Simulation summary

triclinic SiOCl₂ (P1̄) was studied in r²SCAN+rVV10, where its density equals 2.14 g/cm³, its energy above competing phases equals 16 meV/atom and its cohesive energy equals 4.64 eV/atom. monoclinic TlNbO₄ (C2/c) was studied in r2SCAN meta-GGA, where its density equals 8.04 g/cm³ and its cohesive energy equals 5.30 eV/atom.